DFT results

r2SCAN meta-GGA gives Gd2MoO6 (space group C2/c) a mean linear thermal expansion at 300 K of 9.9 ppm/K, a mean linear thermal expansion from 300 to 1000 K of 10.9 ppm/K, a fully quasi harmonic thermal expansion at 300 K of 10.5 ppm/K, a mean Gruneisen parameter at 300 K of 1.40, a thermal pressure at 300 K of 3.4 MPa/K and a zero point swelling of 0.61 % of volume.